First-principles data

MgSnTeO6 (P312) by GGA-PBE => total magnetic moment 0.00 μB per formula unit
orthorhombic PbHfO3 (Pbam, #55) by r2SCAN+rVV10 => total magnetic moment 0.00 μB per formula unit